Simulation summary

Formula, Space group, Method, Remark, Result
ScZrSnN, P6₃mc, MS2, -, density of states within about 0.2 eV of the Fermi level 0.387 states/eV per atom
LiScSe₂, P3m1, HSEsol, -, calculated band gap 2.26 eV
monoclinic Lu₂WO₆ (001) covered by tetragonal CuGaS₂ (110), -, r²SCAN+rVV10 with HSE06 band edges, -, valence offset (film less substrate) 2.71 eV; conduction offset (film less substrate) 0.15 eV
(101)-oriented Ba₁₂Zn₁₁PdZr₂S₂₈ surface, Cm, r²SCAN, may be polar, surface energy 0.56 J/m2